Computed values

orthorhombic VFe2Rh3 (Cmmm, No. 65); DFT (r2SCAN); local magnetic moment on V: -1.19 Bohr magnetons
triclinic CePa9O20 (P-1, No. 2); DFT (r2SCAN); local magnetic moment on Ce: 0.92 Bohr magnetons
Ce4RuPt3 (Pmm2); DFT (r2SCAN); local magnetic moment on Ru: -0.07 Bohr magnetons
rhombohedral K4PaNp3O12 (R-3, No. 148); r2SCAN+U; local magnetic moment on Np: 1.76 Bohr magnetons
tetragonal Rh5CuZn4 (P4/mmm, No. 123); DFT (r2SCAN); local magnetic moment on Cu: 0.19 Bohr magnetons
V2OF5 (C2); r2SCAN+U; local magnetic moment on O: -0.18 Bohr magnetons
SrIn2NpF8 (Pmmm); r2SCAN+U; local magnetic moment on Np: 2.62 Bohr magnetons
trigonal NaGaUCl6 (P-31c, No. 163); r2SCAN+U; local magnetic moment on U: 1.89 Bohr magnetons
rhombohedral La2Ni15Rh2 (R-3m, No. 166); DFT (r2SCAN); local magnetic moment on La: -0.11 Bohr magnetons; local magnetic moment on Rh: 0.66 Bohr magnetons
Yb2CoRuO6 (P-1); r2SCAN+U; local magnetic moment on Yb: 0.68 Bohr magnetons; local magnetic moment on Co: -2.51 Bohr magnetons; local magnetic moment on Ru: 1.36 Bohr magnetons
NiVO4 (C2/m); r2SCAN+U; local magnetic moment on Ni: 1.06 Bohr magnetons; local magnetic moment on V: 0.05 Bohr magnetons
triclinic C22H16Cl2CuN8O8 (P-1, No. 2); r2SCAN+rVV10; local magnetic moment on Cu: 0.65 Bohr magnetons